Calculated properties

ScMg5Au6 [Immm] | r2SCAN meta-GGA | width of hyperbolic range 0.00 eV | mean interband ε2 from 800 to 2500 nm 53
La8P3OS4 [R-3m, rhombohedral] | r²SCAN+rVV10 | width of hyperbolic range 0.00 eV | mean interband ε2 from 800 to 2500 nm 5.7
BaNiIn3 [I4mm] | r2SCAN meta-GGA | width of hyperbolic range 0.00 eV | mean interband ε2 from 800 to 2500 nm 30
CuBi [Pmma] | r²SCAN+rVV10 | width of hyperbolic range 0.00 eV | mean interband ε2 from 800 to 2500 nm 31
LaBa3B24 [P4/mmm, tetragonal] | r2SCAN meta-GGA | width of hyperbolic range 0.26 eV | mean interband ε2 from 800 to 2500 nm 4.6
GaPdIr2Sc4 [R-3m, rhombohedral] | r2SCAN meta-GGA | width of hyperbolic range 0.00 eV | mean interband ε2 from 800 to 2500 nm 32
Sn8PdCa4 [Pmm2, orthorhombic] | r2SCAN meta-GGA | width of hyperbolic range 0.00 eV | mean interband ε2 from 800 to 2500 nm 52
Pt3La4 [R-3c, rhombohedral] | r2SCAN meta-GGA | width of hyperbolic range 0.00 eV | mean interband ε2 from 800 to 2500 nm 41